Computed values

compound; space group; case; theory; relative energy of the most stable configuration found at 3.61 Å separation (q = 0, closest pair set to zero) [eV]; relative energy of the most stable configuration found at 3.75 Å separation (q = 0, closest pair set to zero) [eV]; relative energy of the most stable configuration found at 3.96 Å separation (q = 0, closest pair set to zero) [eV]; relative energy of the most stable configuration found at 4.31 Å separation (q = 0, closest pair set to zero) [eV]; relative energy of the most stable configuration found at 4.57 Å separation (q = 0, closest pair set to zero) [eV]; relative energy of the most stable configuration found at 4.81 Å separation (q = 0, closest pair set to zero) [eV]
monoclinic zirconia; P21/c; (Ca_{Zr}–V_{O}) defect complex; DFT (r2SCAN); 0.68; 0.91; 0.77; 0.87; 0.83; 0.77